Simulation summary

Rb2NaUF8 in I-4m2 by r2SCAN+U → spacing between the uppermost valence band and the next one of like spin 1.97 eV, energy distance to the opposite-spin VBM 2.04 eV
Cu2FeSbO6 in P1, no. 1 by r2SCAN+U → spacing between the uppermost valence band and the next one of like spin 0.15 eV
Tl2RuF6 in C2/m, no. 12 by r2SCAN → spacing between the uppermost valence band and the next one of like spin 0.66 eV
TlTcH2Cl8 in C2/m, no. 12 by r2SCAN+rVV10 → spacing between the uppermost valence band and the next one of like spin 0.47 eV
Cu2MnO5 in P-1, no. 2 by r2SCAN+U → spacing between the uppermost valence band and the next one of like spin 0.07 eV
BaFeCl4 in I4_122, no. 98 by r2SCAN+U+rVV10 → spacing between the uppermost valence band and the next one of like spin 1.16 eV
CuCrZrS4 in Cm, no. 8 by r2SCAN → spacing between the uppermost valence band and the next one of like spin 0.01 eV
CsPuCl6 in P-31c, no. 163 by r2SCAN+rVV10 → spacing between the uppermost valence band and the next one of like spin 0.00 eV
LiMnO(PO4) in P-1, no. 2 by r2SCAN+U → spacing between the uppermost valence band and the next one of like spin 0.00 eV
Cu5PdCl12 in P-1, no. 2 by r2SCAN+rVV10 → spacing between the uppermost valence band and the next one of like spin 0.00 eV
Na6PtF12 in P-1, no. 2 by r2SCAN → spacing between the uppermost valence band and the next one of like spin 0.00 eV
Gd(OH)S in P21/m by r2SCAN → spacing between the uppermost valence band and the next one of like spin 0.00 eV
Li3Mg2RuO6 in C2/m, no. 12 by r2SCAN → spacing between the uppermost valence band and the next one of like spin 0.18 eV
RbMnI3 in P-1, no. 2 by r2SCAN+U+rVV10 → spacing between the uppermost valence band and the next one of like spin 0.01 eV
RbCrSnO4 in Pm, no. 6 by r2SCAN+U → spacing between the uppermost valence band and the next one of like spin 0.17 eV
CeGaTe2 in P2_1/m, no. 11 by r2SCAN+rVV10 → spacing between the uppermost valence band and the next one of like spin 0.00 eV